Calculated properties

| Compound | Symmetry | Method | Result |
|---|---|---|---|
| TaW31 | No. 225 | r²SCAN | cell volume V (Z = 4) 2042 Å³ |
| Mg2SnO4 | No. 55 | r²SCAN | conventional cell volume (Z = 2) 155.3 Å³ |
| LuWN3 | No. 15 | r²SCAN | unit cell volume (40 atoms) 564.0 Å³; volume per atom 14.10 Å³ |
| CaMn3Tc4O12 | No. 204 | r²SCAN+U | cell volume V (Z = 2) 445.2 Å³; volume per atom 11.13 Å³ |
| Zr2TiN | P63/mmc | GGA-PBEsol | cell volume V (Z = 2) 130.7 Å³ |
| Ca2BiMnO6 | No. 36 | r²SCAN+U | volume of the conventional unit cell 580.0 Å³; number of formula units Z 4; volume per atom 14.50 Å³ |
| Ga6P5As | No. 21 | WC | conventional cell volume 503.4 Å³; number of formula units Z 2 |
| LiInSn2O6 | Pmm2 | MACE-MPA-0 (machine-learned potential) | cell volume (10 atoms) 142.9 Å³ |